First-principles data

orthorhombic IrTiZr [Pnma] by r2SCAN meta-GGA => conventional cell volume (Z = 4) 220.4 Å³, volume per atom 18.37 Å³
monoclinic Al2Ca6O [C2/m] by MACE-MPA-0 (machine-learned potential) => conventional cell volume 487.3 Å³, number of atoms in the cell 18, volume per atom 27.07 Å³
tetragonal Cd2AgV [P4/mmm] by LAK => conventional cell volume (Z = 1) 81.32 Å³
hexagonal PtSrSb [P-6m2] by r2SCAN meta-GGA => conventional cell volume (Z = 1) 81.03 Å³